DFT results

Crystal & Space group & Functional & Result \\
\hline
Re2Nb2Al2O15 & R-3m & DFT-r2SCAN & cell volume (hexagonal axes, 63 atoms) 1096 Å³; volume per atom 17.39 Å³ \\
B2 ZnTi & - & DFT (LDA) & cell volume 28.68 Å³; number of formula units Z 1 \\
Al11PtTa4 & C222 & DFT (LDA) & cell volume 489.7 Å³; number of formula units Z 2 \\
CrNa2KO4 & I222 & r2SCAN+U & cell volume 236.3 Å³; number of formula units Z 2 \\
Zr2CN4 & P-3m1 & DFT-r2SCAN & cell volume (Z = 1) 88.06 Å³ \\
AlIn3Ga2N6 & Amm2 & GFN1-xTB (tight binding) & cell volume (Z = 2) 298.7 Å³ \\
Co3LuB2 & P6/mmm & DFT-HSE06 & cell volume (6 atoms) 65.40 Å³ \\
MgCaSrN6C6O6 & R3 & HISS & cell volume (hexagonal axes, 63 atoms) 646.5 Å³ \\
In5Al7Fe9 & P1 & DFT-r2SCAN & cell volume 322.4 Å³; number of formula units Z 1 \\
In2CH2 & P-3m1 & r2SCAN0 & cell volume (Z = 1) 85.61 Å³ \\
Al2In6P5As3 & Cm & DFT-PBEsol & cell volume 799.3 Å³; number of formula units Z 2; volume per atom 24.98 Å³ \\
VMn2NaF8 & Cmmm & r2SCAN+U & cell volume 311.0 Å³; number of formula units Z 2; volume per atom 12.96 Å³ \\
MgBaB2O5 & C2 & SCAN+rVV10 & cell volume 230.3 Å³; number of formula units Z 2 \\
Nb15In16PdO48 & P1 & r2SCAN+rVV10 & cell volume 1266 Å³; number of atoms in the cell 80 \\
Sr2KCs2Cl7 & I4/mmm & r2SCAN+rVV10 & cell volume (Z = 2) 878.9 Å³; volume per atom 36.62 Å³ \\
SnKCsI4 & I4mm & r2SCAN+rVV10 & cell volume 684.7 Å³; number of atoms in the cell 14 \\
PtIr3Nb4 & P2/m & SG4 & cell volume (Z = 1) 124.7 Å³ \\
HfTiS2Se2 & P2/m & rev-vdW-DF2 & cell volume (6 atoms) 131.1 Å³; volume per atom 21.86 Å³ \\
V2Ba2Te2O11 & P21/m & revPBE+D3 & cell volume 556.6 Å³; number of formula units Z 2 \\
CuAgGa2Se4 & P1 & DFT-r2SCAN & cell volume (Z = 2) 376.8 Å³ \\
KNaGeF6 & Pnma & DFT-r2SCAN & cell volume 513.4 Å³; number of formula units Z 4 \\
1T-TaSe2 & P-3m1 & r2SCAN+rVV10 & cell volume 66.33 Å³; number of atoms in the cell 3; volume per atom 22.11 Å³ \\
In2Sc2CuNa3S8 & P2/m & r2SCAN+rVV10 & cell volume 632.3 Å³; number of atoms in the cell 32 \\
AuCaSrAs & F-43m & PET-OMAD-S (machine-learned potential) & cell volume (16 atoms) 394.9 Å³; volume per atom 24.68 Å³ \\